- Br5KMnSr (C2/c): r2SCAN+U+rVV10 shortest Mn–Br bond length 2.51 Å, shortest Sr–Br bond length 2.93 Å, shortest K–Br bond length 3.19 Å
- LaN3V (P1): DFT (r2SCAN) nearest-neighbour N–N distance 1.41 Å, shortest V–N bond length 1.71 Å, shortest La–N bond length 2.50 Å
- B4RhTm (Pbam): DFT (r2SCAN) nearest-neighbour B–B distance 1.72 Å, shortest Rh–B bond length 2.23 Å, shortest Tm–B bond length 2.60 Å
- InORb3S2 (C2/m): r2SCAN+rVV10 shortest In–O bond length 2.12 Å, shortest In–S bond length 2.44 Å, shortest Rb–O bond length 2.89 Å, shortest Rb–S bond length 3.19 Å
- LiNb3O8 (P21/c): DFT (r2SCAN) shortest Nb–O bond length 1.83 Å, shortest Li–O bond length 2.10 Å
- CaGaNi2 (R-3m): DFT (r2SCAN) shortest Ni–Ga bond length 2.41 Å, shortest Ca–Ni bond length 2.94 Å, shortest Ca–Ga bond length 3.01 Å
- Ba2HfS4 (I4/mmm): r2SCAN+rVV10 shortest Hf–S bond length 2.46 Å, shortest Ba–S bond length 3.07 Å
- AlBa2Pt6Si (R-3m): DFT (r2SCAN) shortest Pt–Si bond length 2.41 Å, shortest Pt–Al bond length 2.54 Å, shortest Ba–Pt bond length 3.28 Å